First-principles data

1. Cd$_{3}$Au$_{4}$Hf$_{2}$ (P$\bar{3}$m1, trigonal): SOGGA volume of the unit cell (Z = 1) 165.5 Å³, volume per atom 18.38 Å³
2. FeN (I4/mmm, tetragonal): DFT (r2SCAN) unit cell volume 35.75 Å³, number of atoms in the cell 4
3. 14H-PbI$_{2}$: rVV10 unit cell volume 897.1 Å³, number of formula units Z 7, volume per atom 42.72 Å³
4. beta-MoB: DFT (r2SCAN) unit cell volume 82.40 Å³, number of formula units Z 4, volume per atom 10.30 Å³
5. PbSnCl4 (R-3m): r2SCAN+rVV10 unit-cell volume (hexagonal axes, 18 atoms) 529.3 Å³, volume per atom 29.41 Å³
6. Al$_{2}$GaIn$_{3}$P$_{6}$ (P3m1, trigonal): GFN1-xTB (tight binding) unit cell volume 288.4 Å³, number of atoms in the cell 12, volume per atom 24.03 Å³
7. CaGe$_{6}$N$_{8}$ (Imm2, orthorhombic): DFT (PBEsol) cell volume (30 atoms) 407.7 Å³
8. Ga$_{3}$Sb$_{2}$As (P$\bar{4}$m2, tetragonal): DFT (PBEsol) volume of the conventional unit cell (12 atoms) 318.5 Å³
9. YSc2Cu3O6 (C2/m): MACE-MPA-0 (machine-learned potential) conventional cell volume 336.0 Å³, number of atoms in the cell 24, volume per atom 14.00 Å³
10. IrCuGeS$_{4}$ (Imma, orthorhombic): SOGGA cell volume V (Z = 4) 472.2 Å³
11. RuIrGeSi (Pmn2$_{1}$, orthorhombic): PET-OMat-S (machine-learned potential) unit cell volume (Z = 2) 116.8 Å³, volume per atom 14.60 Å³
12. FePt9 (P-6m2): EAM (force field) unit cell volume 146.8 Å³, number of atoms in the cell 10
13. PaLa$_{2}$Na$_{3}$Se$_{6}$ (C2/m, monoclinic): r2SCAN+rVV10 unit cell volume 655.0 Å³, number of atoms in the cell 24, volume per atom 27.29 Å³
14. Y3Sc2Mg2 (Cmmm): DFT (r2SCAN) unit cell volume 393.4 Å³, number of formula units Z 2
15. TaCaO$_{2}$N (Pmc2$_{1}$, orthorhombic): DFT (r2SCAN) conventional cell volume (Z = 4) 245.4 Å³
16. MoCaSrBaO$_{6}$ (F$\bar{4}$3m, cubic): DFT (r2SCAN) volume of the unit cell (40 atoms) 576.0 Å³